Simulation summary

compound  symmetry  functional  remark  result
Au3Sn  No. 139  PET-OMat-S (machine-learned potential)  -  unit cell volume (Z = 2) 156.6 Å³
B12Pu  No. 225  PBEsol+D3(BJ)-ATM  -  volume of the unit cell 401.2 Å³; number of atoms in the cell 52
Cd2O3Sr  No. 65  BLYP  -  unit cell volume 212.5 Å³; number of formula units Z 2
Na3Se6U2Y  No. 12  r2SCAN+rVV10  -  cell volume 627.4 Å³; number of formula units Z 2; volume per atom 26.14 Å³
ordered Ga0.25Al0.75  No. 221  r2SCAN  -  cell volume V (4 atoms) 64.56 Å³
S4Se6Sn3Zr2  No. 156  r2SCAN+D3(BJ)  -  unit cell volume (Z = 1) 370.9 Å³
Y2Ru3Si3  P4/nmm  r2SCAN  -  volume of the conventional unit cell 560.6 Å³; number of formula units Z 4; volume per atom 17.52 Å³
AuCl2F2Tl  No. 15  r2SCAN+rVV10  -  unit-cell volume 538.1 Å³; number of formula units Z 4; volume per atom 22.42 Å³
ordered Mg0.5Zn0.5O  No. 115  rigid-ion Morse (force field)  -  cell volume 47.53 Å³; number of atoms in the cell 4
KO3Cl  Pnma  PBE  -  cell volume V 374.5 Å³; number of formula units Z 4
Ba2IrO6Pt  No. 225  PET-OMat-S (machine-learned potential)  not the ground state  volume of the conventional unit cell 559.1 Å³; number of formula units Z 4
Ge3O10Sr4  No. 139  r2SCAN  -  cell volume (34 atoms) 401.2 Å³
C17H14O7  P-1  r2SCAN+rVV10  -  volume of the unit cell (76 atoms) 698.4 Å³
InRhTi  No. 123  r2SCAN  -  cell volume 101.7 Å³; number of atoms in the cell 6; volume per atom 16.95 Å³
Mg2PbSn2S5  I4/mmm  PET-OMat-S (machine-learned potential)  -  unit cell volume (Z = 2) 461.1 Å³
Fe2H2Ti3  No. 139  r2SCAN  -  unit cell volume (14 atoms) 144.3 Å³